r2SCAN+U shifted to the HSE06 gap run on NiV₃(PO₄)₄ in Pm, no. 6 finished: calculated blueshift of the absorption onset from the bandgap = 0.16 eV, direct absorption onset at α = 10 μm⁻¹ = 1.73 eV, maximum theoretical PV efficiency for a 0.5-micrometer-thick absorber (direct absorption only) = 24.8 %
r²SCAN run on Na₅Ti₂Si₂O₉(PO₄) in P1̄, no. 2 finished: G-modulus = 51.5 GPa, Young's modulus E = 131 GPa, Poisson ratio = 0.27, density = 3.11 g cm⁻³, hydrostatic bulk modulus = 90.4 GPa, universal anisotropic index = 0.36; vs expt.: Na5Ti2Si2O9(PO4) (lomonosovite, P1): density = 3.15 g/cm³
HSE run on MgGeP₂O₈ in C2/m, no. 12 finished: calculated band gap Eg = 5.52 eV
r2SCAN+rVV10 run on HgSb2Se2Cl2 in C2/m finished: electron effective mass parallel to the layers = 0.14 m_e, density-of-states mass of conduction electrons = 0.36 m_e, Nc at room temperature = 5.5e+18 cm⁻³, energy separation to the next conduction band = 1.30 eV, hole mass = 0.39 m_e, in-plane hole effective mass m*h,∥ = 0.33 m_e
r2SCAN+rVV10 run on Rb₂Hg₂PdCl₈ in C2/m, no. 12 finished: B/G = 1.99, longitudinal elastic wave velocity (vl) = 2.61 km s⁻¹, transverse elastic wave velocity vt = 1.43 km s⁻¹, mean sound velocity vm = 1.60 km s⁻¹, Debye characteristic temperature = 159 K, minimum phonon thermal conductivity = 0.34 W/(m K)
r2SCAN + SOC run on Ba₂WO₃F₄ in Cc, no. 9, n-type carriers finished: peak thermoelectric power factor per relaxation time at room temperature = 16 ×10¹⁰ W/(m K² s), peak thermoelectric power factor per relaxation time at 600 K = 24 ×10¹⁰ W/(m K² s), peak thermoelectric power factor per relaxation time at 900 K = 31 ×10¹⁰ W/(m K² s)
r²SCAN run on MgTaMn₄ in F4̄3m, no. 216 finished: magnitude of ms(Mn) with SOC = 2.63 μ_B
r²SCAN run on ZnIn₂GeN₄ in I4̄2m, no. 121 finished: rms vibrational amplitude of zinc along a single axis at T = 0 K = 0.042 Å, rms vibrational amplitude of indium along a single axis at T = 0 K = 0.033 Å, rms vibrational amplitude of germanium along a single axis at T = 0 K = 0.034 Å, rms vibrational amplitude of nitrogen along a single axis at T = 0 K = 0.051 Å
r²SCAN run on Sc₅Mg₂RhPt₂ in P4/mbm, no. 127 finished: C11 = 110 GPa, C12 = 80.8 GPa, C13 = 80.4 GPa, C33 = 135 GPa, C44 = 37.1 GPa, C66 = 29.9 GPa
HSE run on MgZnTe₂ in P4̄m2, no. 115, point defect Co_Mg finished: acceptor level (-1/0) above Ev = 2.00 eV, acceptor level (-1/0) below Ec = 0.55 eV
r2SCAN+rVV10 with HSE06 band edges run on 2H-WTe₂ in P6₃/mmc, no. 194, vanadium at the W position, in the growth that favours it most finished: defect formation energy with EF halfway between the VBM and CBM = 0.49 eV
r2SCAN with the coupling to phonons run on Zr₆TaN₈ in Fm3̄m, no. 225 finished: electronic specific heat coefficient γ calculated with r2SCAN = 17.40 mJ/(mol K²)
r2SCAN+rVV10 run on Sr₄Bi₂O in I4mm, no. 107 finished: density = 5.96 g cm⁻³, decomposition energy ΔEd (compound minus competing phases) = -72 meV atom⁻¹, E_coh = 3.98 eV per atom
MS-B86bl run on YIn₂As₃ in I4/mmm, no. 139 (remark: doubtful: it includes the strain energy of another functional's geometry) finished: E_f = -0.50 eV per atom
r²SCAN run on Mg₃Sn₂O₇ in Cmc2₁, no. 36 finished: density = 5.30 g cm⁻³, decomposition energy ΔEd (compound minus competing phases) = 70 meV atom⁻¹, E_coh = 4.99 eV per atom
r2SCAN shifted to the HSE06 gap run on CuCrSnSe₄ in Imma, no. 74 finished: calculated blueshift of the absorption onset from the bandgap = 0.12 eV, direct absorption onset at α = 10 μm⁻¹ = 1.76 eV, 589 nm absorption coefficient due to k-conserving transitions = 23 per μm, maximum theoretical PV efficiency for a 0.5-micrometer-thick absorber (direct absorption only) = 16.0 %